DFT results

Crystal  Symmetry  Theory  Result
WO3  P6_322, No. 182  PBEsol  unit cell volume (Z = 2) 95.48 Å³
Ag3OI  Pm-3m, No. 221  PBEsol+D3(BJ)  unit cell volume (5 atoms) 90.56 Å³; volume per atom 18.11 Å³
Sc4Fe2In5  P2/m, No. 10  r2SCAN  unit cell volume (11 atoms) 229.0 Å³
In2SeS  P6_3mc, No. 186  r2SCAN+D3(BJ)-ATM+SOC  unit cell volume 450.2 Å³; number of atoms in the cell 16
Cd2Zn2SSe3  P3m1, No. 156  LDA  unit cell volume 187.6 Å³; number of atoms in the cell 8
Al(SeH)Se  Pm  r2SCAN+rVV10  unit cell volume (8 atoms) 175.5 Å³; volume per atom 21.94 Å³
Al4NAs3  I-42m  SevenNet-0 (machine-learned potential)  unit cell volume (Z = 2) 311.5 Å³; volume per atom 19.47 Å³
Hf3ZrN4  Pm-3m, No. 221  r2SCAN  unit cell volume 93.01 Å³; number of atoms in the cell 8
TlPbF3  R3c, No. 161  r2SCAN+rVV10  unit cell volume (hexagonal axes, 30 atoms) 573.6 Å³
RuSi  P6_3/mmc, No. 194  PBE  unit cell volume 68.63 Å³; number of formula units Z 2
KH2PO2  C2/c, No. 15  r2SCAN  unit cell volume 337.9 Å³; number of atoms in the cell 24
VCrB4  P6/mmm, No. 191  r2SCAN  unit cell volume 47.16 Å³; number of formula units Z 1